DFT results

Al2SrSiO3N2 in P212121, #19 / r²SCAN / unit cell volume: 450.0 Å³ / number of formula units Z: 4